Simulation summary

## CsRbAgBi [Ama2, #40]
r2SCAN+rVV10 results
cell volume (16 atoms): 651.0 Å³

## MgRu5 [Cmcm, #63]
r2SCAN results
unit-cell volume (144 atoms): 2091 Å³

## Cs2Zr5Xe3S10 [C2/m, #12]
r2SCAN results
volume of the conventional unit cell: 1101 Å³
number of atoms in the cell: 40

## Na2PdZnO4 [P2/m, #10]
MACE-MPA-0 (machine-learned potential) results
cell volume (8 atoms): 90.83 Å³
volume per atom: 11.35 Å³

## Cs3NaMg2Pb2 [Pm, #6]
r2SCAN results
conventional cell volume: 369.1 Å³
number of formula units Z: 1

## CaFeCoC2 [I-4m2, #119]
HSE06 results
volume of the unit cell (10 atoms): 114.2 Å³

## Zr6Co16Zn7 [Fm-3m, #225]
r2SCAN results
unit cell volume (116 atoms): 1583 Å³
volume per atom: 13.65 Å³

## SnGeSi10 [P3m1, #156]
PBEsol results
volume of the unit cell: 255.3 Å³
number of formula units Z: 1
volume per atom: 21.28 Å³

## HfTi2N3 [R32, #155]
SevenNet-0 (machine-learned potential) results
cell volume V (hexagonal axes, Z = 3): 190.5 Å³

## GaSnBi [Pnma, #62]
r2SCAN+rVV10 results
volume of the conventional unit cell (12 atoms): 324.5 Å³
volume per atom: 27.04 Å³

## CsK2LiCl4 [Cmmm, #65]
HISS+SOC results
cell volume: 472.5 Å³
number of atoms in the cell: 16

## ZrSi2S6 [P2_1/c, #14]
r2SCAN+rVV10 results
cell volume: 1655 Å³
number of formula units Z: 8